According to r2SCAN, the (10$\bar{1}$0) facet of Hf$_6$Zr$_3$N (P6$_3$/mcm) has an E$_{surf}$ of 1.9 J/m2.
At the PBEsol level, the (10$\bar{1}$0) facet of Ta$_4$W$_5$ (P$\bar{3}$m1) (thickness t = 7.8 Å) shows an E$_{surf}$ of 3.6 J/m2.
At the r2SCAN level, the (041) surface of ErReB4 (Pbam) shows an E$_{surf}$ of 2.4 J/m2.
According to r2SCAN+rVV10, the (11$\bar{1}$) facet of AsS$_2$ (P2$_1$) has an E$_{surf}$ of 0.2 J/m2.
At the r2SCAN level, the (2$\bar{1}$$\bar{1}$2) facet of BaSb$_2$O$_6$ (P$\bar{3}$1m) shows an E$_{surf}$ of 0.9 J/m2.
According to r2SCAN+rVV10, the (2$\bar{1}$$\bar{1}$6) facet of CuTaF$_6$ (R$\bar{3}$) has an E$_{surf}$ of 0.3 J/m2.
At the r2SCAN level, the (100) surface of Y4Si3 (I-43d) (ending in half a plane of Si over 2 Y) shows an E$_{surf}$ of 1.4 J/m2.
According to r2SCAN, the (001) facet of RhGe (Pnma) has an E$_{surf}$ of 1.6 J/m2.
According to r2SCAN, the (11$\bar{2}$0) facet of ZnCN$_2$ (R$\bar{3}$m) has an E$_{surf}$ of 0.5 J/m2.
According to r2SCAN, the (100) facet of Tb$_4$GaS$_3$ (Pm$\bar{3}$m) has an E$_{surf}$ of 0.8 J/m2.
According to PBEsol, the (11$\bar{2}$0) facet of Zr$_3$C (R$\bar{3}$m) (thickness t = 9.7 Å) has an E$_{surf}$ of 2.2 J/m2.
At the r2SCAN level, the (001) surface of TaRuPd2 (P4/mmm) (ending in half a plane of Pd over TaRu) shows an E$_{surf}$ of 2.3 J/m2.
At the r2SCAN level, the (210) surface of Sc3GaC (Pm-3m) shows an E$_{surf}$ of 1.9 J/m2.
At the r2SCAN level, the (10$\bar{1}$) facet of LiMo$_2$SbO$_8$ (C2/c) (outermost layer 2 O, subsurface O) shows an E$_{surf}$ of 0.4 J/m2.
According to r2SCAN+U, the (010) facet of monoclinic V$_2$O$_3$ has an E$_{surf}$ of 1.6 J/m2.
According to r2SCAN, the (100) facet of BeCdSi$_2$As$_4$ (I$\bar{4}$) has an E$_{surf}$ of 0.7 J/m2.
At the r2SCAN level, the (210) facet of Ca$_2$Hg (Pnma) shows an E$_{surf}$ of 0.6 J/m2.
According to r2SCAN+rVV10, the (51$\bar{5}$) facet of graţianite (Bi$_2$MnS$_4$) has an E$_{surf}$ of 0.6 J/m2.
According to HSE06, the (11-20) surface of Mo4C3 (R3m) (4.5 Å film) (remark: doubtful: it includes the strain energy of another functional's geometry) has an E$_{surf}$ of 2.7 J/m2.
At the PBEsol level, the (100) surface of Ag8Ge (I4/mmm) (4.3 Å film) shows an E$_{surf}$ of 1.2 J/m2.
At the r2SCAN level, the (120) surface of CuNi3O6 (Cmmm) (remark: perhaps lowered by a distortion) shows an E$_{surf}$ of 1.5 J/m2.
At the r2SCAN level, the (112) facet of BaPtAl$_3$ (I4mm) shows an E$_{surf}$ of 0.9 J/m2.
According to r2SCAN, the (010) surface of FeCo2B (Pnma) has an E$_{surf}$ of 2.8 J/m2.
At the r2SCAN+rVV10 level, the (010) facet of InTeS (P2$_1$/c) (outermost layer half a plane of S, subsurface InTe) shows an E$_{surf}$ of 0.7 J/m2.
According to r2SCAN, the (110) facet of KSbF$_6$ (Fm$\bar{3}$m) has an E$_{surf}$ of 0.1 J/m2.
According to r2SCAN, the (021) facet of La$_3$Sn$_4$ (Cmcm) has an E$_{surf}$ of 0.8 J/m2.
At the LDA level, the (100) facet of ScNbSi (P4/nmm) (thickness t = 9.6 Å) (remark: doubtful: it includes the strain energy of another functional's geometry) shows an E$_{surf}$ of 2.2 J/m2.
At the PBEsol level, the (331) facet of VWTc$_2$ (Fm$\bar{3}$m) shows an E$_{surf}$ of 3.4 J/m2.
According to r2SCAN, the (11$\bar{2}$0) facet of SrPd$_3$Zn$_2$ (P6/mmm) has an E$_{surf}$ of 1.2 J/m2.
According to r2SCAN, the (001) facet of modified spinel Mg$_2$SiO$_4$ has an E$_{surf}$ of 1.5 J/m2.
According to r2SCAN, the (111) facet of Heusler ScPd$_2$Sn (Fm$\bar{3}$m) (outermost layer half a plane of Sn, subsurface Pd) has an E$_{surf}$ of 1.4 J/m2.
According to r2SCAN+rVV10, the (10$\bar{1}$0) facet of δ-Pd$_2$Al$_3$ (thickness t = 14.6 Å) has an E$_{surf}$ of 2.2 J/m2.